Simulation summary

- monoclinic NaH2I in P21/m: rev-vdW-DF2 volume of the conventional unit cell (8 atoms) 191.6 Å³
- orthorhombic titanium(IV) oxide in Pmmn: r2SCAN conventional cell volume 68.62 Å³, number of atoms in the cell 6, volume per atom 11.44 Å³
- cubic MgHfPtZn in F-43m: r2SCAN volume of the unit cell 270.0 Å³, number of formula units Z 4
- cubic Mg2Sc6O in Fm-3m: MS0 unit-cell volume 765.0 Å³, number of atoms in the cell 36